Formula, Symmetry, System, Theory, Remark, Result, experiment
monoclinic Fe2Rh4Ir3, "C2/m, monoclinic", -, r2SCAN meta-GGA, -, resistivity times mean free path along worst axis 15.5 ×10⁻¹⁶ Ω m², -
orthorhombic Ca5GeP2, "Cmcm, orthorhombic", -, "PET-MAD, harmonic, on a structure that the potential relaxed and DFT didn't", -, "lowest optical phonon at Γ (negative if imaginary) by a learned potential -52 cm⁻¹; highest phonon at Γ without the LO shift by a learned potential 302 cm⁻¹; lowest phonon among the waves that double the cell (negative if imaginary) by a learned potential -51 cm⁻¹; most imaginary phonon (negative, or 0 if there is none) by a learned potential -52 cm⁻¹; top of the phonon spectrum by a learned potential 310 cm⁻¹", -
orthorhombic HfTaGa, "Fmmm, orthorhombic", -, r2SCAN meta-GGA, -, elastic constant (C44) 85.9 GPa; elastic constant (C55) 140 GPa; elastic constant (C66) 131 GPa, -
monoclinic Ba2NpCl8, "C2/m, monoclinic", -, r2SCAN+rVV10, -, electron density of states mass 7.6 m_e; effective density of conduction states at 300 K 5.3e+20 per cm³; distance to the next conduction band of its spin 0.02 eV; distance to the conduction bottom of the other spin 1.03 eV; hole mass 25 m_e; hole density of states mass 12 m_e, -
rock-salt SrS, Fm-3m, -, HSE06+D3, -, calculated least direct gap 3.88 eV; calculated band gap with spin-orbit coupling 3.31 eV; density 3.80 g/cm³; energy above competing phases -386 meV/atom, "smallest direct gap = 4.83 eV (NaCl structure, 2 K, at X), band gap = 4.3 eV (face-centred cubic), density = 3.7 g/cm³ (NaCl type)"
orthorhombic La2GeB2O8, "Pbcn, orthorhombic", -, HSE06 hybrid DFT, -, calculated least direct gap 6.48 eV; calculated band gap with spin-orbit coupling 6.46 eV, -
monoclinic Cs2InBr3Cl2, "Cm, monoclinic", -, TPSS, doubtful: it includes the strain energy of another functional's geometry, formation energy -1.54 eV per atom, -
tetragonal Co2Zn, "I4/mmm, tetragonal", -, r2SCAN meta-GGA, -, unscreened plasma energy of free electrons 7.24 eV; least unscreened plasma energy over polarisations 7.04 eV; lowest plasmon 14.84 eV; plasmonic quality −ε1/ε2 at 633 nm 0.30; sunlight absorbed by an opaque piece 32 %; daylight through a 10 nm film 28 %, -
monoclinic Ca3In6BiSb2, "C2/m, monoclinic", -, DFT (PBEsol), -, volume 26.3 Å³ per atom, -
hexagonal niobium diboride, -, -, r2SCAN meta-GGA, -, zero point swelling 0.80 % of volume; volume at 300 K 9.33 Å³/atom; density at 300 K 6.79 g/cm³; static bulk modulus 294 GPa; bulk modulus at 0 K 286 GPa; bulk modulus at 300 K 283 GPa, density = 6.98 g/cm³ (hexagonal)
tetragonal BeCdSn2As4, "I-42m, tetragonal", conduction electrons, HSE06+SOC, -, highest power factor over relaxation time (300 K) 4.3 ×10¹⁰ W/(m K² s); highest power factor over relaxation time (600 K) 12 ×10¹⁰ W/(m K² s); highest power factor over relaxation time (900 K) 23 ×10¹⁰ W/(m K² s), -
monoclinic FeTaTe2, "P21/c, monoclinic", -, r2SCAN+rVV10, -, states at the Fermi level per eV per atom of its element (Fe 3d) 0.19; states at the Fermi level per eV per atom of its element (Ta 5d) 0.45; states at the Fermi level per eV per atom of its element (Te 5s) 0.003; states at the Fermi level per eV per atom of its element (Te 5p) 0.083, -